## Mg3GeS4 in Pmmn
HSE06 hybrid DFT results
unit cell volume (16 atoms): 351.2 Å³

## Bi4RuCl2 in I4/m
r2SCAN+rVV10 results
unit cell volume (Z = 4): 830.8 Å³